Calculated properties

r2SCAN with spin–orbit coupling gives LiMnO2 (Pmmn) a magnetic anisotropy energy density of 2.75 MJ/m³ and a magnetic anisotropy ΔE of 0.63 meV per magnetic atom.